Computed values

We ran r²SCAN+rVV10 on K₂HfBr₅Cl (I4mm, no. 107) and found that its electron band mass is 1.40 m0.
We ran r2SCAN meta-GGA on Ba4CoOs2O12 (R-3m) and found that its site-averaged Co spin moment m_s in atom-centred spheres is 2.65 Bohr magnetons.
When the Se(Bi) defect in Sr₄Bi₂O (I4mm, no. 107) is calculated with a hydrogen-like model (on r²SCAN+rVV10's band mass) (remark: a hydrogen-like estimate), the depth ΔE of the deepest defect level from the closer of E_c and E_v is 0.01 eV and the ionisation energy ΔE_D of the selenium donor is 0.01 eV.
When conduction-band electrons in CuAlHfS₄ (Imma, no. 74) is calculated with HSE06 + spin-orbit coupling, the peak thermoelectric power factor per relaxation time at 300 K for a thermopower magnitude of 100 μV/K or more is 2.5 ×10¹⁰ W/(m K² s), the peak thermoelectric power factor per relaxation time at 600 K for a thermopower magnitude of 100 μV/K or more is 8.2 ×10¹⁰ W/(m K² s) and the peak thermoelectric power factor per relaxation time at 900 K for a thermopower magnitude of 100 μV/K or more is 19 ×10¹⁰ W/(m K² s).
We ran r2SCAN meta-GGA on Hf3Pd5 (P4/mmm) and found that its absorptive part ε_2 of the interband dielectric function averaged from 800 to 2500 nm is 26.
We ran r²SCAN and HSE06 on BaCu2Si2O7 (Pnma) and found that its centre of the most intense infrared absorption band is 951 1/cm, its maximum IR mode intensity is 1056 km/mol, its total integrated IR intensity is 7418 km/mol and its highest LO frequency of the IR-active modes is 1035 1/cm.
We ran HSE06 hybrid DFT on the (V(Sr)–Hᵢ) defect complex in tetragonal SrTiO₃ (I4/mcm, no. 140) (remark: sensitive to the host's soft mode; the perfect host can distort, which the reference lacks; the host may rearrange around v_Sr–H_i(+1)) and found that its transition level ε(1+/1-) measured from the VBM is 0.59 eV.
When NaCoMnCl₆ (C2/c, no. 15) is calculated with r²SCAN+U, the saturation magnetisation μ_0M_s is 0.22 T.
We ran r2SCAN meta-GGA on BiScO₃ (P2₁/c, no. 14) and found that its avg. on-site spring constant k of Bi is 217 N/m, its avg. on-site spring constant k of Sc is 236 N/m and its avg. on-site spring constant k of O is 158 N/m.
We ran DFT (PBEsol) on TaNbNi₂Ga₂ (P4̄m2, no. 115) and found that its volume per atom is 15.3 Å³ per atom.
When the (010) facet of CaCoSi₂ (Pbcm, no. 57) is calculated with RPBE, the nitrogen adsorption energy calculated with the RPBE functional is -1.10 eV.
When the Liᵢ defect in barium tetragermanate-type BaSi₄O₉ (P321, no. 150) is calculated with r²SCAN, against HSE06's band edges, the donor level below the CBM is 0.47 eV and the depth ΔE of the deepest defect level from the closer of E_c and E_v is 0.47 eV.
When CuBSeS (I212121) is calculated with r2SCAN meta-GGA, the highest LO frequency of the IR-active modes is 654 1/cm.
We ran DFT-LDA on MgTi₂C (R3m, no. 160) and found that its calculated band gap is 0.00 eV.
We ran r²SCAN+rVV10 with HSE06 band edges on Cd vacancy in Mg2CdSeS2 (Cmc21) and found that its transition level ε(2+/0) measured from the VBM is 1.10 eV, its transition level ε(2+/0) measured down from the CBM is 2.33 eV, its transition level ε(0/1-) measured from the VBM is 1.23 eV, its transition level ε(0/1-) measured down from the CBM is 2.21 eV, its transition level ε(1-/2-) measured from the VBM is 1.68 eV and its transition level ε(1-/2-) measured down from the CBM is 1.76 eV.
When the Ag(In) defect (site 1 of 2) in bixbyite In₂O₃ (1/16 substitution) is calculated with HSE06 hybrid DFT, the calculated largest energy gap near the Fermi level is 2.110 eV, the calculated occupied-unoccupied gap is 2.110 eV, the total magnetic moment per cell is 2 Bohr magnetons and the largest single-site spin moment (m_max) is 0.734 Bohr magnetons. Experimentally, undoped In2O3 (Ia-3) has a band gap of 2.61 eV.
When MgVTeO₆ (P3̄1c, no. 163) is calculated with r2SCAN meta-GGA, the modulus of rigidity is 69.1 GPa, the elastic modulus (E) is 176 GPa, the Poisson's ratio is 0.27, the calculated density is 5.00 g cm⁻³, the incompressibility K is 120 GPa and the universal elastic anisotropy (A_U) is 0.49.
We ran r2SCAN meta-GGA on the (320) facet of orthorhombic MgSnN₂ (remark: may be polar) and found that its surface energy σ is 1.88 J m⁻².
We ran r2SCAN meta-GGA on Ti₆IrSb (Pm3̄, no. 200) and found that its net magnetization is 0.00 μB per atom.
We ran r²SCAN and HSE06 on GdNiSb (F-43m) (remark: signs depend on the cell's orientation) and found that its piezoelectric constant e14 is 0.37 C m⁻².
We ran r²SCAN + spin-orbit coupling on hole-type charge carriers in double perovskite La₂ZnTiO₆ and found that its peak relaxation-time-normalized power factor at 300 K is 19 ×10¹⁰ W/(m K² s), its peak relaxation-time-normalized power factor at 600 K is 45 ×10¹⁰ W/(m K² s) and its peak relaxation-time-normalized power factor at 900 K is 56 ×10¹⁰ W/(m K² s).
We ran HSE06 hybrid DFT on TlSb (C2/m, no. 12) and found that its calculated band gap is 0.00 eV.
When a cubic GaSb(110)/monoclinic BiSe₂(100) junction is calculated with r²SCAN+rVV10, the work of separation W_sep is 1.08 J m⁻², the smallest cross-interface atomic separation is 2.40 Å and the interface dipole is 0.24 eV.
When Ag₂AlSnTe₄ (I4̄, no. 82) is calculated with HSE06 hybrid DFT, the calculated band gap is 0.00 eV.